r2SCAN+U run on triclinic Li4Cr3F12 (lithium chromium fluoride) [P-1] (remark: the magnetic order is undecided) finished: total spin moment = 10.00 μB/formula unit
r²SCAN run on rhombohedral K2Ni3ZrF12 (potassium nickel zirconium fluoride) [R-3m] (remark: another spin order may be lower) finished: magnetic moment = 2.00 μB/formula unit
r²SCAN run on orthorhombic Co-Ni compound Co5Ni3 [Cmmm] finished: magnetic moment per formula unit = 11.34 μB
r²SCAN run on tetragonal Zr2GeAs3 [P-4m2] finished: total spin moment per formula unit = 0.00 μB